Simulation summary

- BaPdAu in P-6m2: r2SCAN distance between the nearest palladium and gold atoms 2.69 Å, distance between the nearest barium and palladium atoms 3.46 Å
- β-Al1.5In0.25Ga0.25O3/β-(AlxGa1−x)2O3 (x = 0.375) grown on β-Ga2O3(001): a dielectric-dependent hybrid + spin-orbit coupling (remark: this method failed a lab check: barrier for holes) valence band offset of β-Al1.5In0.25Ga0.25O3 with respect to β-Al0.75Ga1.25O3 -0.256 eV
- TaVTi4Ga2 in I4/mmm, cell parameters taken from TaVMn4Ga2: MACE-MPA-0 (machine-learned potential) frequency of the lowest Γ-point optical mode (negative values denote imaginary frequencies) 66.09 cm^-1
- K2NiF4-type Ca2GeO4 in I4/mmm, Li on Ca's site: DD-RSH-CAM (remark: further charges may be stable) (1-/1+) CTL above the VBM 1.77 eV, (1-/1+) CTL below the CBM 4.88 eV
- K4In3GaP4 in Pm: r2SCAN incompressibility 31 GPa
- P3N3Br3F3 in Cmc21: r²SCAN+rVV10 single-crystal elastic constant C44 3.4 GPa, single-crystal elastic constant C55 8.5 GPa, single-crystal elastic constant C66 10.2 GPa
- MnGeTe3 in R-3: r²SCAN+rVV10 μ_Mn 4.15 μB, μ_Te -0.07 μB
- Si5Te6 in R-3m: r²SCAN+D4 E_f 0.15 eV/atom
- Lu3As2Bi in P-3m1: rev-vdW-DF2 cell volume per atom 24.9 Å3/atom
- LiTa3O8 in C2/c, N_O, 8f site, fractional coordinates 0.12, 0.2, 0.6: r²SCAN with HSE06 band edges PL band width W(300 K) for electron capture by the 0 state 0.72 eV
- TlSrUBr6 in P-31c: r²SCAN+U ΔE_hull 38 meV per atom, density ρ 4.61 g/cm³
- SrNi2P2 in P4/nmm: r2SCAN electronic density of states at the Fermi level N(E_F) 0.65 per eV per atom
- Rb3UNp3Se8 in R-3m: r²SCAN+rVV10 shifted to the HSE06 gap calculated energy difference ΔE (absorption onset minus band gap) 0.11 eV, absorption threshold for vertical transitions at α = 10 μm⁻¹ 2.16 eV, absorption coefficient at 589 nm from direct transitions 6.7 per μm, ideal solar cell efficiency η (thickness L = 0.5 μm, direct absorption) 23.5 %
- LaYAg2 in Fm-3m: rSCAN (remark: doubtful: it includes the strain energy of another functional's geometry) E_f -0.29 eV/atom
- Ti4ZnCoN2 in Amm2, +2.4% biaxial strain in the (010) plane, other dimensions held: PET-OMat-S (machine-learned potential) frequency of the lowest Γ-point optical mode (negative values denote imaginary frequencies) -35.85 cm^-1
- Be2Hg4TeSe5 in Cm, (001) biaxial strain, ε = -3%: HSE06 longest Te–neighbour distance in the first coordination sphere 2.753 Å, strain along the (001) plane normal 2.058 %
- Sr2CaMoO6 in P2_1/c, V_Mo, Δμ at the growth limit of lowest defect ΔH_f: r²SCAN with HSE06 band edges defect formation energy of the -2 charge state for E_F at the valence band edge 11.59 eV, defect formation energy of the -3 charge state for E_F at the valence band edge 14.84 eV, defect formation energy of the -4 charge state for E_F at the valence band edge 17.79 eV, defect formation energy of the -5 charge state for E_F at the valence band edge 21.07 eV, defect formation energy of the -6 charge state for E_F at the valence band edge 24.13 eV
- CS2 in R-3m: HSE06+D3 calculated lowest direct bandgap 4.272 eV, harmonic average of the effective mass of holes over crystal directions 1.301 m_0, Hill shear modulus 1.47 GPa, Young's modulus E in the Hill approximation 3.94 GPa, second-order elastic constant C11 5.75 GPa, second-order elastic constant C12 3.89 GPa
- Al3B4N5As2 in Imm2: PET-OMAD-S (machine-learned potential) E_f -0.60 eV/atom
- TlAlTiO4 in Imm2: r2SCAN titanium 3d occupation number per atom 2.0, VBM-referenced center of mass of the occupied Ti 3d partial DOS -2.98 eV, oxygen 2p occupation number per atom 5.0, VBM-referenced center of mass of the occupied O 2p partial DOS -2.19 eV
- MnZrO4 in P2/c: r²SCAN+U maximum local spin magnetic moment μ_spin within a sphere 2.53 μB
- MnAu2Zn2 in C2/m: r2SCAN electronic density of states at the Fermi level N(E_F) 0.22 per eV per atom
- C15H16ClCuN3O2 in P-1: HSE06 calculated bandgap 2.96 eV
- VFe4Pd in F-43m: r2SCAN μ_0M 1.23 T, P(E_F) -51 %
- CoNi2 in C2/c: r2SCAN unscreened plasma frequency 6.51 eV, root-mean-square Fermi velocity 4.42 ×10⁵ m/s, ρ·λ 7.28 ×10⁻¹⁶ Ω m², minimum plasma frequency 6.41 eV, maximum Drude plasma frequency 6.71 eV, product of resistivity and electron mean free path along the most favourable axis 6.33 ×10⁻¹⁶ Ω m²
- InICl2 in P-1: r²SCAN+rVV10 m_e* 1.80 m_0
- KSbBr2F4 in P4_2/m: r2SCAN E_f -2.12 eV/atom
- tetragonal Ru2Ge3: PBEsol+DMFT largest persistent d-electron local moment in the paramagnet 0.047 μB, maximum instantaneous local moment of a d shell 1.460 μB
- Mg3CdF8 in Immm: PBEsol direction-averaged optical dielectric constant 2.194, static refractive index n(0) averaged over directions 1.481
- cubic sodium hydride (100)/cubic silicon(111) stack, lattice match 2: r²SCAN+rVV10 smallest cross-interface atomic separation 1.55 Å
- Ca3PdGe3 in Cmcm: r2SCAN orbital-resolved DOS at E_F for Ca 3d (eV⁻¹ per Ca atom) 0.23, orbital-resolved DOS at E_F for Pd 4d (eV⁻¹ per Pd atom) 0.26, orbital-resolved DOS at E_F for Ge 4s (eV⁻¹ per Ge atom) 0.047, orbital-resolved DOS at E_F for Ge 4p (eV⁻¹ per Ge atom) 0.37
- WAl5 in P6_322: HSE06 + spin-orbit coupling relaxation-time-normalized electrical conductivity of the undoped crystal parallel to the a axis at 300 K 390 ×10¹⁸ per Ω m s, relaxation-time-normalized electrical conductivity of the undoped crystal parallel to the a axis at 600 K 390 ×10¹⁸ per Ω m s, relaxation-time-normalized electrical conductivity of the undoped crystal parallel to the a axis at 900 K 390 ×10¹⁸ per Ω m s, intrinsic σ/τ along c at 300 K 320 ×10¹⁸ per Ω m s, intrinsic σ/τ along c at 600 K 320 ×10¹⁸ per Ω m s, intrinsic σ/τ along c at 900 K 320 ×10¹⁸ per Ω m s